Simulation summary

| Formula | Symmetry | System | Functional | Mean-field T_N from exchange constants fitted to magnetic orderings in HSE06 [K] | θ_CW (HSE06, fit to magnetic configurations) [K] | Width of the magnon spectrum from mapping HSE06 energies of magnetic orders onto a spin model [meV] | Magnon speed from a fit to HSE06 energies of magnetic configurations [km/s] |
|---|---|---|---|---|---|---|---|
| perovskite calcium manganite | Pnma, no. 62 | transition: Néel | HSE06 fit to orders | 98 | -140 | 19 | 6.6 |